DFT results

| compound | symmetry | case | functional | remark | work function [eV] |
|---|---|---|---|---|---|
| TaRhCu(010) slab | Cmcm | - | r2SCAN | - | 4.87 |
| Sr4Ti4O11(011) slab | Amm2 | terminated by half a layer of O, with Sr2Ti2O2 beneath | r2SCAN | - | 3.02 |
| Zr3Ta2Ga3C(001) slab | Cmcm | - | r2SCAN | - | 3.22 |
| Zr2NiGe(012) slab | P2_1/m | no spin | r2SCAN | - | 4.09 |
| TmCr4Al8(101) slab | I4/mmm | TmCr2Al2-terminated, with Al beneath | r2SCAN | - | 3.95 |
| Sc2PdAg(102) slab | P4/mmm | Sc2PdAg-terminated, with Sc2PdAg beneath | r2SCAN | - | 3.55 |
| Pt2HgSb(110) slab | Pbcm | - | r2SCAN | - | 4.57 |
| HfRh3B(310) slab | Pm-3m | - | r2SCAN | - | 4.48 |
| Sr2CaAg6 | - | (10-10) film, about 7 Å thick ({11-20} on the underlying hexagonal axes), with Au for the outermost Ag | PBEsol | doubtful: the k-mesh, or the interpolation on it, may be too coarse | 3.49 |
| Mg2PdAl(0001) slab | P6_3/mmc | 8.6 Å film | mBEEF | - | 3.12 |
| MnNiSi2(10-1) slab | P2_1 | - | r2SCAN | - | 5.00 |
| YFe4P2 | P42/mnm | (211) surface | r2SCAN | - | 4.06 |
| SrLaPt2 | Amm2 | (001) surface, ending in La over Pt | r2SCAN | - | 2.66 |
| 1T-VS2 | P-3m1 | (10-12) surface, ending in S over V | r2SCAN+rVV10 | - | 6.04 |
| MnCu4Sn(100) slab | F-43m | terminated by 2 Cu, with Sn beneath | r2SCAN | - | 4.23 |
| antiperovskite Mn3AgN(110) slab | Pm-3m | MnAgN-terminated, with 2 Mn beneath | r2SCAN | - | 3.74 |
| YRh3Si2(101) slab | Imma | Rh-terminated, with 2 Si beneath | r2SCAN | - | 4.56 |
| D03 Fe3Ge(111) slab | - | terminated by half a layer of Fe, with Ge beneath | r2SCAN | - | 4.29 |
| Cr3Ni12Zn(114) slab | P4/mmm | - | r2SCAN | - | 4.87 |
| HfOs(100) slab | Pm-3m | - | r2SCAN | - | 3.33 |
| CoPd2Al3 | P4/mmm | (110) surface, 4.1 Å film | PBEsol | - | 4.84 |
| Ca2Rh6B(111) slab | Fm-3m | 9.3 Å film | r2SCAN+rVV10 | - | 3.98 |
| V4GeSiN2(11-20) slab | P-6m2 | 7.3 Å film | PBEsol | - | 4.12 |
| Ti3Ta | Imm2 | (100) surface, 5.6 Å film | r2SCAN+D3(BJ)-ATM+SOC | - | 3.37 |